DFT results

HSE06 hybrid DFT predicts that a Nb_Zr center in Pb2ZrTiO6 (PZT 50/50) in R3m has a zero-phonon line for hole capture in charge state 0 of 3.28 eV, a lattice reorganization energy λ (h⁺ capture, initial q = 0) of 1.00 eV, a mean energy of the phonons coupled to hole capture by a centre of charge 0 of 73 meV, a classical hole capture barrier (q = 0) of 1.29 eV, an E_em (radiative h⁺ capture, initial charge 0) of 2.28 eV and a spectral width of the emission at T = 300 K (h⁺ capture, initial q = 0) of 0.68 eV.
r2SCAN meta-GGA predicts that Rb3B6O10Br in R3m has an electronic band gap at the r2SCAN level without SOC of 5.84 eV.
r2SCAN meta-GGA predicts that IrHfRb2O6 in Fm-3m has an atomic volume of 13.2 A^3/atom.
r2SCAN meta-GGA gives In2NiCa in Cmcm a plasma energy ħω_p of 4.52 eV, a √⟨v_F²⟩ of 6.01 ×10⁵ m/s, a resistivity–mean free path product (ρλ) of 15.2 ×10⁻¹⁶ Ω m², a minimum unscreened plasma frequency of 3.72 eV, a maximum Drude plasma frequency of 5.11 eV and an electrical resistivity times electron mean free path (ρ·λ) for transport along the best axis of 12.5 ×10⁻¹⁶ Ω m².
r2SCAN+rVV10 predicts that PtCs2Te4Se12 in P-4b2 has a G-modulus of 8 GPa and an E of 22 GPa.
DD-RSH-CAM gives an Al_Ti center in TiGe2O6 in C2/c an ε(0/+1) − E_v of 2.24 eV, an E_c − ε(0/+1) of 4.90 eV, an ε(-1/0) − E_v of 2.69 eV and an E_c − ε(-1/0) of 4.45 eV.
HSE06 hybrid DFT gives the RaLi2SiS4 (100) surface in I-42m (9.9 Å film) a calculated band gap of 3.61 eV.
r2SCAN meta-GGA gives Pd3BaP2 in C2/m a lightness in the CIE L*a*b* color space of 72, a CIELAB a* of 5, a CIE 1976 b* coordinate of 5 and a chroma (C*_ab) of 6.